Simulation summary

compound; symmetry; case; method; remark; result
CaCu2Al9; I41/amd; -; r2SCAN meta-GGA; -; ρλ product along the least favorable axis 20.0 ×10⁻¹⁶ Ω m²
IrSbSe; P21/c; -; r2SCAN meta-GGA; -; CBM effective mass 0.57 m₀
orthorhombic AgCuS (110)/mullite-type Bi2Al4O9 (001), fit 2; -; -; r²SCAN+rVV10 with HSE06 band edges; -; "valence-band edge of AgCuS above that of Bi2Al4O9 2.18 eV; conduction-band edge of AgCuS above that of Bi2Al4O9 -0.550 eV"
Li4SnSiS6; Cm; -; r²SCAN+SOC; doubtful; CBM effective mass 0.43 m₀
α-quartz silicon dioxide; -; complex formed by a vacant Si site and Si-site As (Va_Si–As_Si); r2SCAN meta-GGA; "As_Si–v_Si(-3) may not be converged; the host may rearrange around v_Si(-2)"; pairing energy (As_Si (q = -1) + Va_Si (q = -2) -> (As_Si-Va_Si) (q = -3), positive if bound) 2.19 eV
LaY2ScSe6; R3; -; r²SCAN and r²SCAN+rVV10; -; "high-frequency dielectric constant ε∞ 6.79; ε_ionic 10.6; refractive index n 2.61; refractive index anisotropy (Δn) 0.006; below-gap reflectance 0.198; αe 44.8 Å³ per formula unit"
Cs2IBr7; I4/mmm; -; r²SCAN+rVV10; -; "number of 5p electrons per cesium atom in filled states 6.0; centre of gravity of the occupied Cs 5p states with respect to the top of the valence band -7.69 eV; number of 5p electrons per iodine atom in filled states 4.2; number of 4p electrons per bromine atom in filled states 5.3; centre of gravity of the occupied Br 4p states with respect to the top of the valence band -1.98 eV"
cubic PbTiO3 (110)/rhombohedral BaTiO3 (11-20); -; -; r²SCAN+rVV10 with HSE06 band edges; -; "valence-band edge of PbTiO3 above that of BaTiO3 0.763 eV; conduction-band edge of PbTiO3 above that of BaTiO3 -0.196 eV"
LaCr4Se8; R-3m; magnetic moments reversed on every other (10-10) plane; DFT (PBEsol); -; atomic volume 23.0 Å³ per atom
C11H7ClFN3O; P-1; -; r²SCAN+rVV10; -; "closest C–C contact distance 1.38 Å; C–Cl nearest-neighbor distance 1.73 Å"
Zr7Ir3; P63mc; -; r2SCAN meta-GGA; -; bulk modulus K 123 GPa
Y3Ag2Zn4; C2/m; -; r2SCAN meta-GGA; -; "400–700 nm absorption cross section per volume of a sphere in water in the small-particle limit 36 μm²/μm³; 700–1350 nm absorption cross section per volume of a sphere in water in the small-particle limit 4.7 μm²/μm³"